{"formula": "LiMoZn6", "sg": "Fm-3m", "xc": "DFT (r2SCAN)", "volume of the conventional unit cell (Z = 4) [Å³]": 449.6}
{"formula": "Fe3Se", "sg": "Cmcm", "xc": "DFT (PBEsol)", "volume of the conventional unit cell (16 atoms) [Å³]": 194.2}